Calculated properties

Compound & System & Functional & Remark & Result \\
\hline
amorphous Ga40O60 & indium-for-gallium substitution (In_{Ga}), mean over sites, Fermi level at the valence band's top, against tetragonal In and α-Ga & r²SCAN & the same calculation in HSE06 failed its lab check; a learned potential made the glass & formation energy (charge +1) 1.04 eV; formation energy (charge 0) 1.01 eV; formation energy (charge -2) 7.55 eV \\
amorphous O66.67Si33.33 & nickel-for-silicon substitution (Ni_{Si}), Δμ_Ni = 0 (fcc Ni), Δμ_Si = 0 (elemental Si), EF − E_VBM = 0, site average & r²SCAN & the same calculation in HSE06 failed its lab check; a learned potential made the glass & formation energy (charge +1) 8.99 eV; formation energy (charge 0) 8.93 eV; formation energy (charge -1) 10.79 eV; formation energy (charge -2) 15.56 eV \\